HSE gives RbCuHfTe3 [Pnma] a ΔEf of -0.93 eV per atom.